Simulation summary

monoclinic VPtTe$_4$ [P2/m, monoclinic] | r2SCAN+D3(BJ) | mean distance from the V site to its 6 nearest neighbours: 2.734 Å